DFT results

In experiments on CaLu2S4 (Pnma), the density is 5.41 g/cm³ (orthorhombic). Calculations on the calcium lutetium sulfide CaLu<sub>2</sub>S<sub>4</sub> (Pnma) with r2SCAN yield an energy above hull (E<sub>hull</sub>) of 0.0 meV/atom, a cohesive energy of the solid of 5.60 eV atom⁻¹ and a crystal density of 5.45 g/cm^3.
With r²SCAN+U, we obtain for the lithium vanadium fluoride Li<sub>2</sub>VF<sub>5</sub> (C2/c) a magnetic moment per atom of 0.00 μB/atom.
Calculations on GdYbRh2B2N2 (P4mm) with r2SCAN yield an Yb 4f PDOS per atom integrated over occupied states of 13.5, a centroid of the occupied Yb 4f PDOS (E<sub>F</sub> = 0) of -0.82 eV, a Rh 4d PDOS per atom integrated over occupied states of 8.2, a centroid of the occupied Rh 4d PDOS (E<sub>F</sub> = 0) of -3.01 eV, a B 2p PDOS per atom integrated over occupied states of 2.0 and a centroid of the occupied B 2p PDOS (E<sub>F</sub> = 0) of -4.82 eV.
Calculations on cubic NiO<sub>3</sub>Sr with r²SCAN+U yield a fractional change in magnetic moment per fractional change in volume of 1.60 and a bulk modulus of 139 GPa.
Calculations on the rubidium sodium silver telluride RbNaAg<sub>2</sub>Te<sub>2</sub> (P-3m1) with PBEsol (remark: without LO-TO splitting) yield an ω<sub>max</sub>(Γ) of 161 1/cm.
Calculations on the cadmium gallium aluminum sulfide CdGaAlS<sub>4</sub> (I-4) with r2SCAN yield a Cd 4d PDOS per atom integrated over occupied states of 10, an occupied Cd 4d band center relative to the valence band maximum of -7.29 eV, a Ga 4s PDOS per atom integrated over occupied states of 0.9, an occupied Ga 4s band center relative to the valence band maximum of -7.15 eV, a Ga 4p PDOS per atom integrated over occupied states of 1.7 and an Al 3p PDOS per atom integrated over occupied states of 1.6.
Calculations on the yttrium zirconium oxide Y<sub>2</sub>ZrO<sub>5</sub> (Pnma) (at 600 K) with r2SCAN yield a lattice thermal conductivity κ<sub>L</sub> in the a direction of 3.2 W/mK, a b-direction phonon thermal conductivity k<sub>ph</sub> of 4.1 W/mK and a κ<sub>lat</sub> (c axis) of 3.6 W/mK.
With PET-OMAD-S (machine-learned potential), we obtain for alpha-MgH2 (P42/mnm) (at 3 GPa) a wavenumber of the lowest-lying optical phonon at the Brillouin zone centre (negative if imaginary) of -134.6 1/cm.
With r²SCAN+rVV10, we obtain for BO<sub>3</sub>Sb (P2<sub>1</sub>/c) a shear elastic modulus of 23.8 GPa, a modulus of elasticity of 58.9 GPa, a Poisson's ratio ν of 0.24, a crystal density of 4.60 g/cm^3, a bulk modulus of 35.2 GPa and a universal anisotropy index A^U of 4.8.
With HSE06, we obtain for a randomly mixed alloy of Lu<sub>0.375</sub>Sc<sub>0.625</sub>VO<sub>4</sub> (I4<sub>1</sub>/amd) a theoretical energy gap of 4.26 eV.
With HSE06+D3, we obtain for the hafnium sulfide HfS<sub>3</sub> (P2<sub>1</sub>/m) a magnetic moment per atom of 0.00 μB/atom.
With r2SCAN, we obtain for NiPd<sub>3</sub> intermetallic (P6<sub>3</sub>/mmc) a site magnetic moment (max.) of 1.23 Bohr magnetons, a saturation magnetization of 0.43 T and a modulus of the electron spin polarization P(E<sub>F</sub>) of 70 %.
Calculations on the (4 1 0) calcium ferrite-type In<sub>2</sub>O<sub>4</sub>Sr surface with r²SCAN+rVV10 yield a surface energy of 1.48 J/m2.
With PBE0, we obtain for a N<sub>O</sub>-V<sub>O</sub> pair in rhombohedral AlLaO<sub>3</sub> (remark: N_O–v_O(+5) may not be converged) a complex binding energy (positive if bound) for N<sub>O</sub><sup>•••</sup> + V<sub>O</sub><sup>••</sup> ⇌ (N<sub>O</sub>–V<sub>O</sub>)<sup>•••••</sup> of -0.48 eV.
Calculations on CsGdS<sub>4</sub>Si (P2<sub>1</sub>2<sub>1</sub>2<sub>1</sub>) with r²SCAN+rVV10 yield an electric field gradient V<sub>zz</sub> at Cs of 6.78 ×10²¹ V/m², an EFG asymmetry (Cs) of 0.29, an absolute value of eQV_zz/h at the cesium nucleus of 0.563 MHz, a highest Cs NQR frequency of 0.120 MHz, an electric field gradient V<sub>zz</sub> at Gd of -7.65 ×10²¹ V/m² and an EFG asymmetry (Gd) of 0.81.
With r2SCAN, we obtain for LaMg<sub>4</sub>Al<sub>2</sub> intermetallic (Cmmm) a σ<sub>abs</sub>/V for a small spherical nanoparticle in water at λ = 400–700 nm of 12 μm²/μm³ and a σ<sub>abs</sub>/V for a small spherical nanoparticle in water at λ = 700–1350 nm of 4.0 μm²/μm³.
Calculations on a Si<sub>C</sub> center (site 3 of 3) in C<sub>3</sub>Cu<sub>2</sub>S<sub>3</sub> (P-1) (16.7% Si) with HSE06 yield an average DOS within approximately ±0.4 eV of the Fermi level of 0.173 states/eV per atom.
Calculations on the scandium hafnium indium nitride ScHf<sub>2</sub>InN (P4/mmm) with r2SCAN yield an intensity reflection coefficient at 450 nm of 55 %, an intensity reflection coefficient at 550 nm of 52 %, an intensity reflection coefficient at 633 nm of 43 % and an intensity reflection coefficient at 650 nm of 42 %.
With r2SCAN, we obtain for BiB2O4F (P32) (remark: signs depend on the cell's orientation) a purely electronic Pockels coefficient r33 of -1.15 pm/V, a purely electronic Pockels coefficient r22 of 0.76 pm/V, a purely electronic Pockels coefficient r51 of 0.45 pm/V, a purely electronic Pockels coefficient r13 of 0.47 pm/V, a purely electronic Pockels coefficient r41 of 0.00 pm/V and a purely electronic Pockels coefficient r11 of -0.15 pm/V.
With r2SCAN, we obtain for Lu<sub>3</sub>Os intermetallic (Pnma) a theoretical energy gap of 0.00 eV.
With r²SCAN+rVV10 with HSE06 band edges, we obtain for a Li<sub>Cd</sub> center in Cd<sub>2</sub>P<sub>3</sub>SbSn<sub>2</sub> (C2) (in the growth that favours it most) a formation energy at the VBM for charge state 0 of 1.18 eV and a formation energy at the VBM for charge state -1 of 1.21 eV.
Calculations on the rubidium platinum sulfide Rb<sub>2</sub>PtS<sub>2</sub> (Immm) (at 300 K) with r²SCAN+rVV10 yield an ω at 50% κ<sub>ph</sub> accumulation of 50 1/cm and an ω at 90% κ<sub>ph</sub> accumulation of 145 1/cm.
Calculations on Pr2SnS5 (Pbam) with r2SCAN yield an electron effective mass of 0.21 mₑ.
Calculations on Al<sub>2</sub>As<sub>2</sub>CaO<sub>7</sub> (R32) (at 300 K) with r2SCAN yield a cubic anharmonic force as a percentage of the harmonic force at classical thermal displacements of 15, a percentage of the inverse lifetime of heat-carrying phonons due to four-phonon collisions of 10 and a tunnelling contribution as a percentage of thermal conductivity of 5.